r²SCAN run on CoMnCr₂ (space group Pmmm) finished: energy above hull = 83 meV/atom, cohesive energy = 3.74 eV/atom, states at Fermi level = 0.46 per eV per atom, unenhanced Sommerfeld coefficient = 4.32 mJ/(mol K²), density = 7.32 g/cm³
r2SCAN+rVV10 run on Tl₃AsPo₃ (space group R3m) finished: energy above hull = 64 meV/atom, cohesive energy = 2.61 eV/atom, states at Fermi level = 0.04 per eV per atom, unenhanced Sommerfeld coefficient = 0.63 mJ/(mol K²), density = 8.94 g/cm³, formation energy with spin-orbit coupling = -0.060 eV/atom
r²SCAN run on AlRu₃Ge₂ (space group Cmmm) finished: energy above hull = 9 meV/atom, cohesive energy = 5.47 eV/atom, states at Fermi level = 0.26 per eV per atom, unenhanced Sommerfeld coefficient = 3.72 mJ/(mol K²), density = 9.81 g/cm³
r2SCAN+rVV10 run on amorphous Si45N39C16 at 2.666 g/cm³ (remark: a learned potential made the glass) finished: vibrational entropy at 300 K = 1.29 k_B per atom, zero-point energy = 103 meV/atom
r2SCAN, harmonic, at constant volume run on NaCl-type ScS, at: L finished: harmonic heat capacity at 298 K by r2SCAN = 44.8 J/(mol K)
r²SCAN run on NiPd6Ag (space group P4/mmm) finished: cohesive energy = 4.01 eV/atom, states at Fermi level = 1.03 per eV per atom, unenhanced Sommerfeld coefficient = 19.44 mJ/(mol K²), density = 11.33 g/cm³
r2SCAN+U run on V₃TiLi₂O₈ (space group R3̄m) finished: energy above hull = 17 meV/atom, states at Fermi level = 0.09 per eV per atom, unenhanced Sommerfeld coefficient = 2.9 mJ/(mol K²), density = 3.96 g/cm³
r²SCAN run on Sn₂Ga₂Ag₅ (space group P1̄) finished: energy above hull = 105 meV/atom, cohesive energy = 2.86 eV/atom, states at Fermi level = 0.28 per eV per atom, unenhanced Sommerfeld coefficient = 6.03 mJ/(mol K²), density = 8.55 g/cm³, formation energy with spin-orbit coupling = 0.096 eV/atom
r²SCAN run on Al₂BeS₄ (space group I4̄2m) finished: isochoric heat capacity (50 K) = 18.9 J/(mol K), isochoric heat capacity (100 K) = 58.1 J/(mol K), isochoric heat capacity (200 K) = 114.1 J/(mol K), isochoric heat capacity (298 K) = 140.7 J/(mol K), isochoric heat capacity (600 K) = 164.5 J/(mol K), isochoric heat capacity (1000 K) = 170.8 J/(mol K)
r²SCAN run on InBiO₃ (space group R3c) finished: lowest optical phonon at the zone centre (negative if imaginary) = 80.53 cm⁻¹, mean linear thermal expansion coefficient at 300 K = 6.397 10⁻⁶/K, mean Grüneisen parameter at 300 K = 0.728, heat capacity at constant pressure at 300 K = 104.95 J/(mol K), entropy at 298.15 K = 126.50 J/(mol K)
r²SCAN run on Pt₆Sc₅Y (space group Cmmm) finished: energy above hull = 42 meV/atom, cohesive energy = 6.15 eV/atom, states at Fermi level = 0.54 per eV per atom, unenhanced Sommerfeld coefficient = 15.4 mJ/(mol K²), density = 11.22 g/cm³, formation energy with spin-orbit coupling = -1.257 eV/atom
r²SCAN run on Mn₄P₆N₁₂S (space group I4̄3m) finished: isochoric heat capacity (50 K) = 37 J/(mol K), isochoric heat capacity (100 K) = 120 J/(mol K), isochoric heat capacity (200 K) = 253 J/(mol K), isochoric heat capacity (298 K) = 347 J/(mol K), isochoric heat capacity (600 K) = 485 J/(mol K), isochoric heat capacity (1000 K) = 538 J/(mol K)
r²SCAN run on FeRh5Pt2 (space group I4/mmm) finished: energy above hull = 53 meV/atom, cohesive energy = 5.49 eV/atom, states at Fermi level = 1.07 per eV per atom, unenhanced Sommerfeld coefficient = 20.24 mJ/(mol K²), density = 14.24 g/cm³, formation energy with spin-orbit coupling = -0.086 eV/atom
r²SCAN run on Ag₉In₄:Sb (6 Sb_In per 16 In sites) (remark: it fails the test of stability) finished: volume change on forming from the elements = -5.34 %, heat of formation = 0.0117 eV/atom, energy above competing phases = 0.083 eV/atom
PBEsol+DMFT run on In₃Ni₂Co (space group P3̄m1) finished: electronic heat capacity coefficient γ = 17.322 mJ/(mol K²)
r²SCAN run on Sn₂Be₂As₃P (space group C2) finished: isochoric heat capacity (50 K) = 44.0 J/(mol K), isochoric heat capacity (100 K) = 94.4 J/(mol K), isochoric heat capacity (200 K) = 148.0 J/(mol K), isochoric heat capacity (298 K) = 171.2 J/(mol K), isochoric heat capacity (600 K) = 191.2 J/(mol K), isochoric heat capacity (1000 K) = 196.8 J/(mol K)
r²SCAN run on Bi₂AgO₄ (space group P4/ncc) finished: vibrational entropy (50 K) = 28.7 J/(mol K), vibrational entropy (100 K) = 70.7 J/(mol K), vibrational entropy (200 K) = 142.1 J/(mol K), vibrational entropy (298 K) = 197.4 J/(mol K), vibrational entropy (600 K) = 308.7 J/(mol K), vibrational entropy (1000 K) = 395.5 J/(mol K)
r2SCAN+DMFT at 600 K with a fixed double counting run on Ti₇Te₈ (space group P3m1), double counting: fixed, bands: r2scan, kelvin: 600 finished: magnetic ions' share of the states at the poorer edge of the gap by DMFT, taken as 0 if there is no gap or a wide band sets it = 0.00 %, electronic heat capacity coefficient by DMFT = 34 mJ/(mol K²)
r²SCAN run on SnCuPd₆ (space group P4/mmm) finished: energy above hull = 42 meV/atom, cohesive energy = 4.22 eV/atom, states at Fermi level = 0.81 per eV per atom, unenhanced Sommerfeld coefficient = 15.20 mJ/(mol K²), density = 11.28 g/cm³, formation energy with spin-orbit coupling = -0.251 eV/atom
r²SCAN run on FeAl6 with Ag on 2 of 4 Fe sites (remark: it fails the test of stability) finished: volume change on forming from the elements = 0.24 %, heat of formation = 0.0226 eV/atom, energy above competing phases = 0.0905 eV/atom
r²SCAN run on BaCu3As2 (space group C2/m) finished: energy above hull = 6 meV/atom, cohesive energy = 3.76 eV/atom, states at Fermi level = 0.33 per eV per atom, unenhanced Sommerfeld coefficient = 4.68 mJ/(mol K²), density = 6.82 g/cm³
r²SCAN run on PtIrYGe₂ (space group P4/nmm) finished: energy above hull = 0.0 meV/atom, cohesive energy = 5.86 eV/atom, states at Fermi level = 0.36 per eV per atom, unenhanced Sommerfeld coefficient = 4.25 mJ/(mol K²), density = 11.46 g/cm³, formation energy with spin-orbit coupling = -0.904 eV/atom
r²SCAN run on Al₄Zn₃Ag (space group C2/m) finished: energy above hull = 56 meV/atom, cohesive energy = 2.67 eV/atom, states at Fermi level = 0.33 per eV per atom, unenhanced Sommerfeld coefficient = 6.24 mJ/(mol K²), density = 5.50 g/cm³
r²SCAN run on Hf₆ScN (space group C2/c) finished: energy above hull = 35 meV/atom, cohesive energy = 6.39 eV/atom, states at Fermi level = 0.69 per eV per atom, unenhanced Sommerfeld coefficient = 12.96 mJ/(mol K²), density = 11.64 g/cm³, formation energy with spin-orbit coupling = -0.517 eV/atom
PBEsol+DMFT run on W4Mn (space group I4/m) finished: electronic heat capacity coefficient γ = 26.250 mJ/(mol K²)
r²SCAN run on Ga₂Co₅Fe (space group I4/mmm) finished: energy above hull = 40 meV/atom, cohesive energy = 4.38 eV/atom, states at Fermi level = 0.37 per eV per atom, unenhanced Sommerfeld coefficient = 7.04 mJ/(mol K²), density = 8.78 g/cm³
PBEsol+DMFT run on GdFe2B2 (space group I4/mmm) finished: electronic heat capacity coefficient γ = 24.210 mJ/(mol K²)
r²SCAN run on MnAcBaS₄ (space group Cmcm) finished: energy above hull = 22 meV/atom, cohesive energy = 4.89 eV/atom, states at Fermi level = 0.13 per eV per atom, unenhanced Sommerfeld coefficient = 2.24 mJ/(mol K²), density = 5.31 g/cm³, formation energy with spin-orbit coupling = -1.942 eV/atom
r²SCAN run on Hg₂GeSiP₄ (space group I4̄) finished: vibrational entropy (50 K) = 43.2 J/(mol K), vibrational entropy (100 K) = 94.4 J/(mol K), vibrational entropy (200 K) = 181.6 J/(mol K), vibrational entropy (298 K) = 247.2 J/(mol K), vibrational entropy (600 K) = 377.6 J/(mol K), vibrational entropy (1000 K) = 476.8 J/(mol K)
PBEsol+DMFT run on NiTa₃ (space group Pm3̄n) finished: electronic heat capacity coefficient γ = 8.076 mJ/(mol K²)
r2SCAN+rVV10 run on UO₂(H₂PO₂)₂·H₂O (space group P2₁/c) finished: vibrational entropy (50 K) = 35 J/(mol K), vibrational entropy (100 K) = 91 J/(mol K), vibrational entropy (200 K) = 189 J/(mol K), vibrational entropy (298 K) = 266 J/(mol K), vibrational entropy (600 K) = 445 J/(mol K), vibrational entropy (1000 K) = 608 J/(mol K)
GGA-PBEsol run on Sn₃CdSe₄ (space group Pm3̄m) finished: mean linear thermal expansion coefficient at 300 K = 19.72 10⁻⁶/K, mean Grüneisen parameter at 300 K = 2.151, heat capacity at constant pressure at 300 K = 204.00 J/(mol K), entropy at 298.15 K = 366.88 J/(mol K)